the nickel platinum silicide NiPtSi in P4/nmm, no. 129 was studied in DFT-r2SCAN, where its bulk modulus equals 231 GPa. Within DFT-r2SCAN, the barium yttrium aluminum oxide Ba3YAl2O8 in P2/c, no. 13 is found to have an energy above hull of 64 meV/atom, a cohesive energy of 6.02 eV/atom and a density of 5.10 g/cm³. A (311) slab of aluminum molybdenum oxide AlMoO4 in Cmmm, no. 65 (outermost layer O, subsurface O and AlMo, from the bulk band edges) was studied in DFT-HSE06, where its surface electron affinity equals 5.56 eV. Within r2SCAN+rVV10, from the optical spectrum, the calcium indium nitride Ca2In2N in R-3m, no. 166 is found to have a plasma energy of the free electrons of 4.53 eV.